ilmenite CdTiO3 (space group R-3) / DFT (PBEsol) / unit cell volume (hexagonal axes) 353.3 Å³ / number of formula units Z 6 / volume per atom 11.78 Å³
RhPS (space group Pmn21) / r2SCAN meta-GGA / unit cell volume (6 atoms) 93.20 Å³ / volume per atom 15.53 Å³
C$_{30}$H$_{40}$S$_8$ (space group No. 2) / r²SCAN+rVV10 / unit cell volume (78 atoms) 781.6 Å³
Al2LuY (space group P4/mmm) / PET-OMat-S (machine-learned potential) / unit cell volume (Z = 1) 90.15 Å³
CrSbS$_3$ (space group No. 11) / r²SCAN+rVV10 / unit cell volume (Z = 2) 212.4 Å³ / volume per atom 21.24 Å³
WMn$_8$Ni$_9$Al$_{18}$ (space group No. 12) / r2SCAN meta-GGA / unit cell volume (Z = 2) 924.5 Å³
Rb2ZrClI5 (space group I4mm) / PET-MAD-S 1.6 (machine-learned potential) / unit cell volume (Z = 2) 754.6 Å³ / volume per atom 41.92 Å³
AcTiO$_3$ (space group No. 221) / r2SCAN meta-GGA / unit cell volume 63.80 Å³ / number of formula units Z 1
LiNbOsPb (space group F-43m) / DFT-LDA / unit cell volume (Z = 4) 252.9 Å³
MgPtIn (space group No. 107) / r2SCAN meta-GGA / unit cell volume 107.4 Å³ / number of atoms in the cell 6
LaZrZn$_2$Sb$_2$ (space group No. 164) / DFT (PBEsol) / unit cell volume 134.5 Å³ / number of atoms in the cell 6 / volume per atom 22.41 Å³
Pb$_2$SSe (space group No. 166) / PET-MAD-S 1.6 (machine-learned potential) / unit cell volume (hexagonal axes, 48 atoms) 1351 Å³
V$_2$Al$_3$ (space group No. 83) / MS-B86bl / unit cell volume (Z = 2) 144.9 Å³
SrAu$_4$Sb$_4$ (space group No. 87) / DFT (PBEsol) / unit cell volume (18 atoms) 485.2 Å³
Ru$_2$CoNi$_3$ (space group No. 156) / PET-OMat-S (machine-learned potential) / unit cell volume 72.33 Å³ / number of formula units Z 1
Cu2Ti4SbP5 (space group Fmm2) / HSE06 hybrid DFT / unit cell volume 728.1 Å³ / number of atoms in the cell 48 / volume per atom 15.17 Å³